Simulation summary

tetragonal Ga4CuMo (space group I4/mmm)
functional: r2SCAN
calculated density: 6.98 g/cm³
energy of cohesion: 3.68 eV per atom
density of states at the Fermi energy: 0.145 per eV per atom

Ta2Mo2O11 (space group R-3m)
functional: r²SCAN+U
calculated density: 5.12 g/cm³
E_hull (compound itself excluded from the hull): -3 meV/atom

KCu2AsS4 (space group I-42m)
functional: r2SCAN
calculated density: 3.67 g/cm³
energy of cohesion: 3.38 eV per atom

3R-tungsten disulfide
functional: r²SCAN+D4
calculated density: 7.53 g/cm³
E_hull (compound itself excluded from the hull): -920 meV/atom
expt.: density = 7.73 g/cm³ (3R)

orthorhombic V2TaAsO8 (space group Imm2)
functional: r2SCAN
calculated density: 6.50 g/cm³
E_hull (compound itself excluded from the hull): 63 meV/atom
energy of cohesion: 6.00 eV per atom

monoclinic niobium oxytriiodide (space group C2)
functional: r²SCAN+rVV10
calculated density: 5.19 g/cm³
E_hull (compound itself excluded from the hull): 1 meV/atom
energy of cohesion: 4.00 eV per atom

tetragonal RuLa2N4 (space group I4/mmm)
functional: r2SCAN
calculated density: 7.46 g/cm³
density of states at the Fermi energy: 0.424 per eV per atom

monoclinic VNb4Rb5O15 (space group Pm)
functional: r²SCAN+rVV10
calculated density: 4.72 g/cm³
E_hull (compound itself excluded from the hull): 27 meV/atom
energy of cohesion: 5.86 eV per atom

cubic GaNaCs2Br6 (space group Fm-3m)
functional: r²SCAN+rVV10
calculated density: 4.38 g/cm³
E_hull (compound itself excluded from the hull): 40 meV/atom

orthorhombic TiLi2S3 (space group Immm)
functional: r2SCAN
calculated density: 2.71 g/cm³
E_hull (compound itself excluded from the hull): 48 meV/atom
energy of cohesion: 4.28 eV per atom

trigonal Ti2ScAs3Se6 (space group P-31m)
functional: r2SCAN
calculated density: 4.89 g/cm³
E_hull (compound itself excluded from the hull): 37 meV/atom
energy of cohesion: 4.13 eV per atom
density of states at the Fermi energy: 0.18 per eV per atom

TaIr (space group P4/mmm)
functional: PBE
calculated density: 19.24 g/cm³
energy of cohesion: 8.33 eV per atom
density of states at the Fermi energy: 0.73 per eV per atom

monoclinic GaLi5S4 (space group P2_1/m)
functional: PBE
calculated density: 2.27 g/cm³
energy of cohesion: 3.50 eV per atom

tetragonal GdCs5O4 (space group I-4)
functional: PBE
calculated density: 4.90 g/cm³
E_hull (compound itself excluded from the hull): 18 meV/atom
energy of cohesion: 3.57 eV per atom

rhombohedral NbSeI (space group R3m)
functional: r²SCAN+rVV10
calculated density: 6.23 g/cm³
E_hull (compound itself excluded from the hull): -27 meV/atom
energy of cohesion: 4.56 eV per atom

orthorhombic Ba2KNPo (space group Pmc2_1)
functional: r²SCAN+rVV10
calculated density: 5.25 g/cm³
E_hull (compound itself excluded from the hull): 108 meV/atom
energy of cohesion: 3.48 eV per atom